First-principles data

Compound & Symmetry & Functional & Result \\
\hline
LiHoO2 & P21/c & r²SCAN & electron Frohlich coupling 1.96; electron polaron binding 143 meV; electron polaron mass 0.68 m_e; mean longitudinal polar phonon 71 meV \\
Sr$_3$C$_3$Te & P-6m2 & r²SCAN & electron Frohlich coupling 2.97; electron polaron binding 91 meV; electron polaron mass 2.1 m_e; hole Frohlich coupling 2.15; hole polaron binding 65 meV; hole polaron mass 0.99 m_e \\
trigonal Te & P3121 & r²SCAN+rVV10 and r²SCAN & electron Frohlich coupling 0.065; electron polaron binding 0.83 meV; electron polaron mass 0.066 m_e; hole Frohlich coupling 0.097; hole polaron binding 1.2 meV; hole polaron mass 0.14 m_e \\
MgNbRuIn & F-43m & r²SCAN & electron Frohlich coupling 0.263; electron polaron binding 7.7 meV; electron polaron mass 0.48 m_e; hole Frohlich coupling 0.300; hole polaron binding 8.8 meV; hole polaron mass 0.67 m_e \\
Sc2P3N7 & P-421m & r²SCAN & electron Frohlich coupling 1.69; electron polaron binding 141 meV; electron polaron mass 1.7 m_e; hole Frohlich coupling 2.17; hole polaron binding 181 meV; hole polaron mass 3.1 m_e \\
NaErP$_2$S$_6$ & P-1 & r²SCAN & electron Frohlich coupling 2.61; electron polaron binding 65 meV; electron polaron mass 1.8 m_e; mean longitudinal polar phonon 24 meV \\
Cu$_2$MgGeSe$_4$ & I-42m & r²SCAN & electron Frohlich coupling 0.123; electron polaron binding 4.0 meV; electron polaron mass 0.10 m_e; hole Frohlich coupling 0.299; hole polaron binding 9.8 meV; mean longitudinal polar phonon 33 meV \\
CsBiF6 & R-3 & r²SCAN & electron Frohlich coupling 7.37; hole Frohlich coupling 22.0; mean longitudinal polar phonon 23 meV \\